Formula & Symmetry & Functional & Result \\
\hline
Sc6FeSb2 & P-62m & PBE & volume of the conventional unit cell 197.5 Å³; number of atoms in the cell 9 \\
CrIr5 & Cmmm & PBEsol & conventional cell volume 163.6 Å³; number of atoms in the cell 12 \\
V2Ru & I4/mmm & PET-OMat-S (machine-learned potential) & unit cell volume (Z = 2) 80.53 Å³ \\
Sc2GeS4 & R-3m & rVV10 & conventional cell volume (hexagonal axes) 489.7 Å³; number of atoms in the cell 21 \\
Ba4CoNbO8 & Cmmm & PBE+U & conventional cell volume 453.0 Å³; number of formula units Z 2 \\
LuZn3Sn & I4mm & PBE & unit-cell volume 198.2 Å³; number of formula units Z 2 \\
Na6TePo2 & Immm & r2SCAN & unit cell volume (18 atoms) 607.5 Å³ \\
PbCdSn2Te3Se & Pmmm & HSE06 & unit-cell volume 244.0 Å³; number of formula units Z 1 \\
La3GeTe2 & P-3m1 & WC & volume of the conventional unit cell 192.6 Å³; number of formula units Z 1; volume per atom 32.10 Å³ \\
ordered MgSn0.5Si0.5P2 & I-4 & HSE06 & unit cell volume (16 atoms) 365.1 Å³ \\
ordered Sn0.5Si0.125Ge0.375O2 & Imm2 & PBE & volume of the unit cell (48 atoms) 526.7 Å³ \\
Ta2Pt & I4/mmm & PBEsol & volume of the conventional unit cell 99.31 Å³; number of atoms in the cell 6 \\
Ag2CuPuO6 & C2/m & r2SCAN+U & volume of the conventional unit cell 263.2 Å³; number of formula units Z 2 \\
Nb & Im-3m & EAM (force field) & unit cell volume 36.20 Å³; number of atoms in the cell 2 \\
Ba2Cu2Cd2S5 & C2/m & r2SCAN+rVV10 & unit cell volume (22 atoms) 498.3 Å³; volume per atom 22.65 Å³ \\
ordered Mo0.75W0.25Se2 & Imm2 & PET-OMat-S+D3(BJ) (machine-learned potential) & unit cell volume 475.9 Å³; number of atoms in the cell 24 \\
YSi2 & P6/mmm & SOGGA & conventional cell volume 55.10 Å³; number of atoms in the cell 3; volume per atom 18.37 Å³ \\
Mn6Al2GaSi3 & Immm & r2SCAN & conventional cell volume (Z = 2) 297.6 Å³ \\
NaCaYSe3 & Imm2 & r2SCAN+rVV10 & unit cell volume (12 atoms) 301.3 Å³ \\
Os4Rh5 & I4/mmm & r2SCAN & unit-cell volume 249.7 Å³; number of formula units Z 2 \\
Heusler MnCo2Si & Fm-3m & PBEsol & unit cell volume 173.4 Å³; number of formula units Z 4 \\
Cd5SnS5Se & Cm & r2SCAN & unit cell volume 631.6 Å³; number of formula units Z 2 \\
Zr3PbO8 & C222 & r2SCAN & unit-cell volume (Z = 2) 355.0 Å³ \\
Nb2Ga & I4/mmm & PET-OMat-S (machine-learned potential) & unit cell volume 104.7 Å³; number of formula units Z 2; volume per atom 17.45 Å³ \\